DFT results

[r²SCAN] Ti5Ru6Al in Immm, 99Ru Mössbauer spectrum: average Mössbauer isomer shift (IS) referenced to ruthenium metal = -0.06 mm/s
[r²SCAN] Gd3BiRu4O14 in R-3m, No. 166, 99Ru Mössbauer spectrum: average Mössbauer isomer shift (IS) referenced to ruthenium metal = -0.28 mm/s